First-principles data

Calculations on Li$_{2}$HfCl$_{6}$ (space group P$\bar{3}$1m) with PET-OMAD-S+D3(BJ) (machine-learned potential) yield a frequency of the lowest Γ-point optical mode (negative values denote imaginary frequencies) of 88.74 cm^-1.

Calculations on TaAuCo (space group P6$_{3}$/mmc) with DFT-PBEsol yield a frequency of the lowest Γ-point optical mode (negative values denote imaginary frequencies) of -59.30 cm^-1.

Calculations on KAgC$_{2}$ (space group P4/mmm) (-1.5% biaxial strain in the (110) plane) with HISS yield a frequency of the lowest Γ-point optical mode (negative values denote imaginary frequencies) of 69.23 cm^-1.

With DFT-HSE06, we obtain for Mg$_{4}$HgSe$_{2}$Te$_{3}$ (space group Imm2) (on the lattice of Mg4MnSe2Te3) a frequency of the lowest Γ-point optical mode (negative values denote imaginary frequencies) of 24.27 cm^-1.

With DFT-r2SCAN, we obtain for Hf$_{3}$TiP$_{4}$ (space group P3m1) (at 2.5 GPa) a frequency of the lowest Γ-point optical mode (negative values denote imaginary frequencies) of 90.07 cm^-1.

With PET-MAD-S 1.6 (machine-learned potential), we obtain for hexagonal TiB$_{2}$ a frequency of the lowest Γ-point optical mode (negative values denote imaginary frequencies) of 493.0 cm^-1.

Calculations on TiSiC2 (space group P-4m2) with DFT-r2SCAN yield a frequency of the lowest Γ-point optical mode (negative values denote imaginary frequencies) of 274.7 cm^-1, an average lattice thermal conductivity at 300 K of 102.8 W/m-K, a 300 K lattice thermal conductivity (LTC) transverse to the c axis of 120.2 W/m-K, a lattice contribution to the c-axis thermal conductivity at 300 K of 67.95 W/m-K and a mean κ$_{lat}$ of the monoisotopic crystal at T = 300 K of 113.9 W/m-K.

With DFT-HSE06, we obtain for Zr$_{2}$CSi (space group P6$_{3}$/mmc) a frequency of the lowest Γ-point optical mode (negative values denote imaginary frequencies) of 84.41 cm^-1.

Calculations on Ba$_{2}$CuAuO$_{4}$ (space group P4/mmm) with SevenNet-0 (machine-learned potential) yield a frequency of the lowest Γ-point optical mode (negative values denote imaginary frequencies) of 57.97 cm^-1.

With LDA+U, we obtain for Cs$_{3}$VO$_{4}$ (space group I$\bar{4}$2m) a frequency of the lowest Γ-point optical mode (negative values denote imaginary frequencies) of -27.96 cm^-1, a relative permittivity ε$_{r}$ (electronic contribution, averaged over directions) of 3.193, a mean long-wavelength refractive index of 1.787 and a birefringence n$_{∥}$ − n$_{⊥}$ relative to the optic axis of 0.003.

With r2SCAN+D3(BJ), we obtain for Zr$_{2}$SnS$_{5}$Se (space group P3m1) a frequency of the lowest Γ-point optical mode (negative values denote imaginary frequencies) of 23.28 cm^-1.

Calculations on In$_{3}$GaP$_{2}$Sb$_{2}$ (space group R3m) (+3.6% biaxial strain in the (0001) plane) with SevenNet-0 (machine-learned potential) yield a frequency of the lowest Γ-point optical mode (negative values denote imaginary frequencies) of 32.41 cm^-1.

Calculations on PtAg3 (space group Pm-3m) (+1% biaxial strain in the (111) plane) with DFT-HSE06 yield a frequency of the lowest Γ-point optical mode (negative values denote imaginary frequencies) of 106.7 cm^-1.

Calculations on NbCrN (space group P4/nmm) (+1.5% shear strain between [100] and [001]) with DFT-r2SCAN yield a frequency of the lowest Γ-point optical mode (negative values denote imaginary frequencies) of 142.0 cm^-1.

With r2SCAN+D3(BJ), we obtain for BaClBr (space group Pnma) a frequency of the lowest Γ-point optical mode (negative values denote imaginary frequencies) of 21.20 cm^-1, a relative permittivity ε$_{r}$ (electronic contribution, averaged over directions) of 3.161 and a mean long-wavelength refractive index of 1.778.

Calculations on tetragonal scheelite BiVO$_{4}$ with DFT-r2SCAN yield a frequency of the lowest Γ-point optical mode (negative values denote imaginary frequencies) of 55.46 cm^-1, a relative permittivity ε$_{r}$ (electronic contribution, averaged over directions) of 6.456, a mean long-wavelength refractive index of 2.541 and a birefringence n$_{∥}$ − n$_{⊥}$ relative to the optic axis of -0.200. Experiment gives BiVO4 (phase not stated) a refractive index of 2.45 (single crystal, at 670 nm, mean refractive index).